Calculated properties

TaPt<sub>2</sub>S<sub>3</sub>Se<sub>3</sub> (Cm, #8), +1.2% (100) biaxial strain; HSE06+D3(BJ); electronic density of states near the Fermi level (within about 0.2 eV) 0.308 states/eV per atom
HfTi<sub>5</sub>Sn<sub>4</sub> (P4/m, #83); r2SCAN meta-GGA; electronic density of states near the Fermi level (within about 0.2 eV) 0.810 states/eV per atom